Simulation summary

formula & symmetry & case & theory & remark & result \\
\hline
MnFe5GeGa & Amm2 & - & PBEsol+DMFT & - & largest screened d-shell local moment in the paramagnetic phase 2.133 Bohr magnetons; largest equal-time local magnetic moment of any d shell 2.745 Bohr magnetons \\
C20H10F8N2 & P21 & - & r2SCAN+rVV10 & - & theoretical smallest valence-to-conduction band separation at the same k-point 2.25 eV \\
Sm4Re3Al5 (100) surface & C2221 & - & PBEsol & - & work function 4.04 eV \\
Ta2Co & I4/mcm & temp. 600 K & r²SCAN & metallic, and in good metals electrons carry most of the heat; by r2SCAN, their part is 15 W/(m K) at 300 K; the lattice part leaves out scattering by electrons, so may be too high & a-axis lattice thermal conductivity 6.9 W/mK; b-direction phonon thermal conductivity kph 6.9 W/mK; c-axis lattice thermal conductivity 13 W/mK \\
Ti2ZnN & P63/mmc & H substituting for N, 1 in 8 & PBEsol & - & energy of substitution 4.12 eV \\
HfAuAl & P63/mmc & keeping the NbAuAl lattice & SevenNet-l3i5 (machine-learned potential) & - & wavenumber of the lowest-lying optical phonon at the Brillouin zone centre (negative if imaginary) 14.30 cm^-1 \\
double perovskite barium lutetium tantalate & - & - & PBEsol & without LO-TO splitting & highest optical phonon frequency at Γ 820 cm^-1 \\
Ag(111) deposited on scheelite-type CaWO4(112) & - & - & r2SCAN+rVV10 & - & interfacial separation 1.83 angstrom \\